Computed values

Within SOGGA, the (110) surface of CdZnTe2 in Pmc21 (7.7 Å film) is found to have a γ_surf of 0.26 J/m2.
Within r²SCAN, MnAsS (0 1 0) in Pmn21 (outermost layer S, subsurface Mn) is found to have a γ_surf of 0.90 J/m2.
Within HSE06, a (0 0 1)-oriented surface of lanthanum oxide LaO3 in Cmcm (film thickness 8.3 Å) (remark: doubtful: it includes the strain energy of another functional's geometry) is found to have a γ_surf of 0.36 J/m2.
Within PET-OMAD-S (machine-learned potential), a (1 0 1)-oriented surface of Sr-Cu compound Sr2Cu in I4/mmm (film thickness 11.0 Å) is found to have a γ_surf of 0.38 J/m2.
Within r²SCAN, Ca2MgMn2P2O2 (1 1 2) in I4/mmm is found to have a γ_surf of 1.49 J/m2.
The (010) surface of In3GaP3Sb in Amm2 (20.9 Å film) was studied in r²SCAN, where its γ_surf equals 0.74 J/m2.
Within r²SCAN, a (1 0 2)-oriented surface of lead magnesium hafnium nitride PbMg16Hf15N32 in P-4m2 (remark: may be polar) is found to have a γ_surf of 1.73 J/m2.
Within MS-B86bl, a (10-10)-oriented surface of silver chromium oxide Ag2CrO2 in P-3m1 (film thickness 7.6 Å) (remark: doubtful: it includes the strain energy of another functional's geometry) is found to have a γ_surf of 0.96 J/m2.
A (1 1 0)-oriented surface of Ca-La compound CaLa5 in P4/mmm (film thickness 7.7 Å) was studied in r²SCAN+SOC (remark: doubtful: it includes the strain energy of another functional's geometry), where its γ_surf equals 0.68 J/m2.
Si2O(O2)3 (11-20) in R-3m was studied in r²SCAN, where its γ_surf equals 0.72 J/m2.
A (1 0 2)-oriented surface of calcium nickel silicide CaNi5Si2 in I4/mmm (NM calculation) was studied in r²SCAN, where its γ_surf equals 1.31 J/m2.
A (1 0 0)-oriented surface of rubidium zirconium fluoride Rb5Zr4F21 in P21 was studied in r²SCAN+rVV10, where its γ_surf equals 0.31 J/m2.
The (10-13) surface of Mo3B2S9 in P-62m was studied in r²SCAN+rVV10, where its γ_surf equals 0.89 J/m2.
The (11-20) surface of AlBAs2 in R3m (9.2 Å film) was studied in HSE06 (remark: doubtful: it includes the strain energy of another functional's geometry), where its γ_surf equals 0.60 J/m2.
A (1 1 0)-oriented surface of zirconium selenide Zr2Se in Pnnm was studied in r²SCAN, where its γ_surf equals 1.38 J/m2.
Zn7Ge(SH)8Cl8 (1 1 0) in P1 was studied in r²SCAN, where its γ_surf equals 0.17 J/m2.
A (1 0 0)-oriented surface of Sc-Ru-In compound Sc3Ru4In in Im-3m was studied in r²SCAN, where its γ_surf equals 1.98 J/m2.
Within r²SCAN, the (0001) surface of Zr2TaC2Sb2 in R-3m is found to have a γ_surf of 0.05 J/m2.
A (0 0 1)-oriented surface of Ba-Rh-In compound BaRhIn2 in Cmcm (film thickness 12.0 Å) was studied in PET-OMAD-S (machine-learned potential), where its γ_surf equals 0.83 J/m2.
A (10-11)-oriented surface of Dy-Ir-Al compound Dy2Ir3Al in R-3m was studied in r²SCAN, where its γ_surf equals 1.93 J/m2.
Nb6Fe7 mu phase (10-11) was studied in r²SCAN, where its γ_surf equals 2.66 J/m2.
Within SevenNet-0 (machine-learned potential), SrNbNO2 (1 0 0) in I4cm (film thickness 11.1 Å) is found to have a γ_surf of 0.87 J/m2.
Within HSE06, the (010) surface of AuAsTe in P-1 (10.7 Å film) (remark: doubtful: it includes the strain energy of another functional's geometry) is found to have a γ_surf of 0.00 J/m2.
Within MS-B86bl, a (0001)-oriented surface of iridium platinum antimonide IrPt3Sb8 in R-3 (film thickness 3.7 Å) (remark: doubtful: it includes the strain energy of another functional's geometry) is found to have a γ_surf of 0.64 J/m2.
Within vdW-DF2, half-Heusler MgPdSb (1 1 0) (film thickness 19.9 Å) (remark: doubtful: it includes the strain energy of another functional's geometry) is found to have a γ_surf of 0.65 J/m2.
A (0 1 0)-oriented surface of Hf-Au compound HfAu5 in Cmmm (film thickness 18.1 Å) was studied in SevenNet-l3i5 (machine-learned potential), where its γ_surf equals 0.75 J/m2.
A (1 1 0)-oriented surface of CuInTe2 (copper indium ditelluride) in I-42d was studied in r²SCAN+rVV10, where its γ_surf equals 0.47 J/m2.
The (110) surface of Pr2Sn2O7 in Fd-3m was studied in r²SCAN, where its γ_surf equals 1.99 J/m2.
A (1 0 2)-oriented surface of MoGe2 (molybdenum digermanide) in Pnma (outermost layer Ge, subsurface Ge and Ge) was studied in r²SCAN, where its γ_surf equals 1.62 J/m2.
Within r²SCAN+SOC, a (0 1 0)-oriented surface of Sc-Ir-Pt compound Sc6Ir5Pt in Cmmm (film thickness 13.3 Å) is found to have a γ_surf of 2.09 J/m2.
The (20-1) surface of ZrTi4N in C2/c (ending in half a plane of N over ZrTi4) was studied in r²SCAN, where its γ_surf equals 2.32 J/m2.
Within r²SCAN, Sr2BeSi2O7 (2 0 1) in P-421m is found to have a γ_surf of 0.99 J/m2.